Calculated properties

With r²SCAN, we obtain for Y3CSb (space group #221) a net moment per formula unit of 0.00 μB.

Calculations on InGa3VSb5 (space group #160) with TASK (remark: another spin order may be lower) yield a net moment per formula unit of 2.09 μB.

With r²SCAN, we obtain for LiAlH4 (space group #20) a net moment per formula unit of 0.00 μB.

Calculations on CsVF6 (space group #186) with r2SCAN+rVV10 yield a net moment per formula unit of 0.00 μB.

With r²SCAN, we obtain for half-Heusler MnNiSb (space group #216) a net moment per formula unit of 4.06 μB.

With PBE+D3, we obtain for MgCr2O4 (space group #63) (remark: in its own antiferromagnetic order) a net moment per formula unit of 0.00 μB.

With r2SCAN+rVV10, we obtain for Sr2LaFe3O9 (space group P-3m1) (remark: other calculations of this phase find no net moment) a net moment per formula unit of 12.05 μB.

Calculations on Li4Zn(AsO4)2 (space group #14) with r2SCAN+U yield a net moment per formula unit of 0.00 μB.

With r²SCAN, we obtain for MnFeCoNi (space group #119) (remark: doubtful: it relaxed to a cell whose proportions differ from the given one's by over 8%; another spin order may be lower) a net moment per formula unit of 8.99 μB.

With r²SCAN, we obtain for ThMn4Al8 (space group #139) a net moment per formula unit of 0.00 μB.

Calculations on Ba3BiO5 (space group #12) with r2SCAN+rVV10 yield a net moment per formula unit of 0.00 μB.

With r2SCAN+rVV10, we obtain for NpO2F2 (space group R-3m) a net moment per formula unit of 0.00 μB.

Calculations on Ti2Ru (space group #139) with PBEsol yield a net moment per formula unit of 0.00 μB.

Calculations on NaCuBe2As2 (space group R-3m) with HSE06+D3 yield a net moment per formula unit of 0.00 μB.

Calculations on Cs3RuOF5 (space group #107) with r²SCAN yield a net moment per formula unit of 0.00 μB.

With r²SCAN, we obtain for Sr2Pd4Sn3 (space group #189) a net moment per formula unit of 0.00 μB.